* MgRuGa (Pmmm, no. 47): LDA density of states N(E) averaged over approximately EF ± 0.2 eV 0.584 states/eV per atom, average vF 4.570 10⁵ m/s
* Ir3PdNi4 (Pmm2), on the lattice of Co3PdNi4: HSE06 density of states N(E) averaged over approximately EF ± 0.2 eV 0.664 states/eV per atom
* Y3FeAg (P21/m), (010) surface, 3.8 Å film: GGA-PBEsol density of states N(E) averaged over approximately EF ± 0.2 eV 0.828 states/eV per atom
* SrCu (R-3m, no. 166), -0.75% biaxial strain parallel to (0001): r²SCAN density of states N(E) averaged over approximately EF ± 0.2 eV 0.532 states/eV per atom, average vF 5.180 10⁵ m/s, ΔE vs. the undeformed cell 0.919 meV atom⁻¹, direction-averaged in-plane stress σip (positive for tension) -0.564 GPa
* Ag5Cu (P-3m1, no. 164): HSE12s density of states N(E) averaged over approximately EF ± 0.2 eV 0.236 states/eV per atom
* TiZn2 (P-3m1, no. 164): r2SCAN+SOC density of states N(E) averaged over approximately EF ± 0.2 eV 0.558 states/eV per atom
* C15 uranium dialuminide: LDA density of states N(E) averaged over approximately EF ± 0.2 eV 1.837 states/eV per atom, spin polarization near EF 20.24 %, maximum atom-resolved spin moment 1.261 μ_B
* Ba2IrO3 (Immm): GGA-PBEsol density of states N(E) averaged over approximately EF ± 0.2 eV 0.256 states/eV per atom, Hill shear modulus 52.71 GPa, VRH Young's modulus 136.7 GPa, Poisson's ratio (Hill) 0.297, longitudinal sound speed in the polycrystalline material 4.656 km s⁻¹, polycrystalline transverse sound velocity 2.503 km s⁻¹
* NiAs-type niobium(II) sulfide, pressurized to 2.5 GPa: MVS density of states N(E) averaged over approximately EF ± 0.2 eV 0.657 states/eV per atom, average vF 5.350 10⁵ m/s
* BaZnCu2P2 (P-3m1, no. 164): r²SCAN density of states N(E) averaged over approximately EF ± 0.2 eV 0.071 states/eV per atom
* Pt3Al (Pm-3m, no. 221), (110) in-plane biaxial strain of +1.6%, no out-of-plane cell relaxation: r²SCAN density of states N(E) averaged over approximately EF ± 0.2 eV 0.685 states/eV per atom, average vF 3.906 10⁵ m/s, ΔE vs. the undeformed cell 12.92 meV atom⁻¹, direction-averaged in-plane stress σip (positive for tension) 8.283 GPa
* TaRhCoZn (I-4m2, no. 119), pressurized to 10 GPa: r2SCAN-L density of states N(E) averaged over approximately EF ± 0.2 eV 0.358 states/eV per atom, average vF 5.312 10⁵ m/s
* HfTaSeTe3 (Pm, no. 6), -2% biaxial strain parallel to (001): N12 density of states N(E) averaged over approximately EF ± 0.2 eV 0.468 states/eV per atom
* Ti3Si (Cmcm): GGA-PBEsol density of states N(E) averaged over approximately EF ± 0.2 eV 0.898 states/eV per atom
* AlB3As4 (R3m), on the lattice of AlB3P4: HSE06 density of states N(E) averaged over approximately EF ± 0.2 eV 0.057 states/eV per atom
* YB (Cmcm, no. 63), (1 0 0) facet, slab thickness = 3.5 Å: GGA-PBEsol (remark: doubtful) density of states N(E) averaged over approximately EF ± 0.2 eV 0.640 states/eV per atom
* BaSrTa2O6 (P4/mmm, no. 123), [001]–[110] shear strain: +2.4%: vdW-DF-cx density of states N(E) averaged over approximately EF ± 0.2 eV 0.238 states/eV per atom, ΔE vs. the undeformed cell 1.625 meV atom⁻¹, shear stress τ 1.667 GPa
* PdAuZn (I4mm, no. 107): HSE06 density of states N(E) averaged over approximately EF ± 0.2 eV 0.277 states/eV per atom, average vF 9.929 10⁵ m/s, Hill shear modulus 30.84 GPa, VRH Young's modulus 86.19 GPa, elastic tensor component C11 149.6 GPa, elastic tensor component C12 135.7 GPa
* LaRuGe (P4/nmm, no. 129), (1 0 0) facet, slab thickness = 12.9 Å: r²SCAN density of states N(E) averaged over approximately EF ± 0.2 eV 0.678 states/eV per atom
* Heusler TiPd2Sn: GGA-PBEsol density of states N(E) averaged over approximately EF ± 0.2 eV 0.620 states/eV per atom, average vF 3.391 10⁵ m/s
* Ti2CrN3 (I4/mmm, no. 139), -0.75% biaxial strain parallel to (001): LDA density of states N(E) averaged over approximately EF ± 0.2 eV 0.421 states/eV per atom, spin polarization near EF 6.81 %, maximum atom-resolved spin moment 1.714 μ_B, ΔE vs. the undeformed cell 2.955 meV atom⁻¹, direction-averaged in-plane stress σip (positive for tension) -5.744 GPa
* ErZn5 (P6/mmm, no. 191): MGGAC density of states N(E) averaged over approximately EF ± 0.2 eV 0.542 states/eV per atom, spin polarization near EF -43.46 %, maximum atom-resolved spin moment 2.910 μ_B
* AgCu4AuSn2 (Pmm2, no. 25): r²SCAN density of states N(E) averaged over approximately EF ± 0.2 eV 0.254 states/eV per atom
* Ta4SnC2P (P-6m2, no. 187), (11-20) facet, slab thickness = 6.5 Å: GGA-PBEsol density of states N(E) averaged over approximately EF ± 0.2 eV 0.479 states/eV per atom